Within rev-vdW-DF2, monoclinic arsenic trioxide [C2, no. 5] is found to have a shear modulus (Hill average) of 5.83 GPa, a Young's modulus (Hill average) of 15.58 GPa and a Poisson's ratio (Hill average) of 0.336. Experimentally, As2O3 (amorphous) has a shear modulus of 4.5 GPa, a Young's modulus of 11.9 GPa and a Poisson's ratio of 0.32.
monoclinic Ba₄CmIr₃O₁₂ [C2/m, no. 12] was studied in r2SCAN meta-GGA, where its calculated band gap equals 0.0 eV.
tetragonal Fe₅PtPd₃Ni intermetallic [P4mm, no. 99] was studied in EAM (force field), where its bulk modulus equals 173 GPa.
Within r²SCAN+U, orthorhombic sodium chromium hafnium oxide (NaCrHfO₄) [Imma, no. 74] is found to have an energy above hull of 102 meV/atom, a density of 6.10 g/cm³ and a formation energy with spin-orbit coupling of -2.867 eV/atom.
Within r²SCAN+U, Zn2WO4 [C2/c] is found to have an electron Frohlich coupling of 1.82, an electron polaron binding of 87 meV, an electron polaron mass of 1.2 m_e, a hole Frohlich coupling of 1.43, a hole polaron binding of 68 meV and a hole polaron mass of 0.72 m_e.
A neutral Zn vacancy in ilmenite-type ZnSnO3 [R-3] (Zn-rich) was studied in r2SCAN meta-GGA, where its formation energy equals 7.1 eV.
tetragonal MnRh₂In intermetallic [P4/mmm, no. 123] was studied in r2SCAN meta-GGA (remark: without LO-TO splitting), where its highest zone-center phonon frequency equals 246 cm-1.
Within r2SCAN meta-GGA, the (010) surface of monoclinic yttrium platinum sulfide (Y₆PtS₅) [C2/m, no. 12] (terminated by Y₂S₂ over Y₂PtS) is found to have a tensile surface stress averaged over directions of 0.1 N/m.
monoclinic MgIn₈Sn₂ intermetallic [C2/m, no. 12] was studied in r2SCAN meta-GGA, where its unscreened plasma energy of free electrons equals 4.80 eV, its least unscreened plasma energy over polarisations equals 3.90 eV, its lowest plasmon equals 11.38 eV, its plasmonic quality −ε1/ε2 at 633 nm equals 0.98, its sunlight absorbed by an opaque piece equals 22 % and its daylight through a 10 nm film equals 15 %.
Within DFT-LDA, MgZrIrCo [F-43m] is found to have a lowest optical phonon at the zone centre (negative if imaginary) of 172.9 cm⁻¹.
Within r2SCAN meta-GGA, Pd2InSn [Pmmm] is found to have a volume of 18 Å³/atom.
LiSrGdTe3 [Cmcm] was studied in r²SCAN+rVV10, where its electron density of states mass equals 0.55 m_e, its effective density of conduction states at 300 K equals 1e+19 per cm³, its distance to the next conduction band of its spin equals 0.30 eV, its hole mass equals 0.59 m_e, its hole density of states mass equals 0.70 m_e and its effective density of valence states at 300 K equals 1.5e+19 per cm³.
monoclinic yttrium cobalt germanide (Y₂CoGe₂) [C2/m, no. 12] was studied in r2SCAN meta-GGA, where its plasma frequency equals 2.17 eV, its rms Fermi velocity equals 2.50 ×10⁵ m/s, its resistivity times mean free path equals 32.4 ×10⁻¹⁶ Ω m², its lowest plasma frequency equals 1.58 eV, its highest plasma frequency equals 2.51 eV and its resistivity times mean free path along best axis equals 25.6 ×10⁻¹⁶ Ω m².
Within HSE06 hybrid DFT, orthorhombic ordered Sr₀.₅Ca₀.₅Ga₂O₄ [Imm2, no. 44] is found to have a calculated band gap of 4.4 eV.
monoclinic barium osmium nitride (Ba₂OsN₄) [P2₁/m, no. 11] was studied in r2SCAN meta-GGA, where its energy above hull equals 28 meV/atom, its cohesive energy equals 5.13 eV/atom, its density equals 6.20 g/cm³ and its formation energy with spin-orbit coupling equals -0.651 eV/atom.
Within r²SCAN+U+rVV10, tetragonal Ca₃Cu₂O₄Br₂ [I4/mmm, no. 139] is found to have a formation energy of -2.2 eV/atom.
monoclinic barium cadmium phosphide (Ba₃Cd₂P₄) [C2/m, no. 12] was studied in DFT (PBEsol), where its formation energy equals -0.7 eV/atom.
Within r2SCAN meta-GGA, triclinic Cu₂InAlSeS₃ [P1, no. 1] is found to have a strongest infrared line of 422 cm-1, a strongest infrared line's intensity of 465 km/mol, a total infrared intensity of 2112 km/mol and a highest polar longitudinal frequency of 447 cm-1.
tetragonal scandium manganese silicide (Sc₂MnSi₂) [P4/mbm, no. 127] was studied in r2SCAN meta-GGA, where its states at the Fermi level per eV per atom of its element (Sc 3d) equals 0.58, its states at the Fermi level per eV per atom of its element (Mn 3d) equals 0.37 and its states at the Fermi level per eV per atom of its element (Si 3p) equals 0.15.
Nb2Cr3Ga [R-3m] was studied in r2SCAN meta-GGA, where its permittivity at 633 nm (ε1) equals 2.3 and its permittivity at 633 nm (ε2) equals 32.
an antimonene/ZrSe₂ van der Waals heterostructure was studied in HSE06 with r²SCAN's spin-orbit shift (remark: unreliable, as it has next to no gap), where its calculated lower sheet's gap equals 1.08 eV and its calculated upper sheet's gap equals 1.47 eV.
orthorhombic GaAl₂ intermetallic [Fddd, no. 70] was studied in r2SCAN meta-GGA, where its resistivity times mean free path along worst axis equals 6.69 ×10⁻¹⁶ Ω m².
monoclinic Ca₂Pt₂InSn₃ intermetallic [Cm, no. 8] was studied in r2SCAN meta-GGA, where its electrons per atom (filled shells, Sn 5s) equals 1.5, its band centre from the Fermi level (filled shells, Sn 5s) equals -7.75 eV, its electrons per atom (filled shells, Sn 5p) equals 3.0 and its band centre from the Fermi level (filled shells, Sn 5p) equals -3.36 eV.
Within r2SCAN meta-GGA, Sr3Mg2In [P-3m1] is found to have a resistivity times mean free path along worst axis of 25.2 ×10⁻¹⁶ Ω m².